Calculated properties

r2SCAN shifted to the HSE06 gap gives Na$_3$AsOS$_3$ in Cmc2$_1$, orthorhombic a long-wavelength refractive index of 1.93, a clamped-ion dielectric permittivity ε(∞) of 3.74, an index of refraction at 589 nm of 2.00, a birefringence in the long-wavelength limit of 0.176, a Δn(589 nm) of 0.211 and a V-number of 19.

r2SCAN shifted to the HSE06 gap predicts that EuAg$_2$SiS$_4$ in I222, orthorhombic has a long-wavelength refractive index of 2.41, a clamped-ion dielectric permittivity ε(∞) of 5.81, an index of refraction at 589 nm of 2.61, a birefringence in the long-wavelength limit of 0.127, a Δn(589 nm) of 0.122 and an energy at which direct absorption first reaches 1 per micrometre of 2.26 eV.

r2SCAN shifted to the HSE06 gap gives Ca3MgPa2N6 in C2/m a long-wavelength refractive index of 2.48, a clamped-ion dielectric permittivity ε(∞) of 6.17, an index of refraction at 589 nm of 2.64, a birefringence in the long-wavelength limit of 0.148, a Δn(589 nm) of 0.164 and an energy at which direct absorption first reaches 1 per micrometre of 2.88 eV.

r2SCAN+rVV10 shifted to the HSE06 gap gives CdC$_4$N$_2$H$_4$Cl$_2$ in C2/m, monoclinic a long-wavelength refractive index of 1.81, a clamped-ion dielectric permittivity ε(∞) of 3.26, an index of refraction at 589 nm of 1.85, a birefringence in the long-wavelength limit of 0.247, a Δn(589 nm) of 0.277 and a V-number of 27.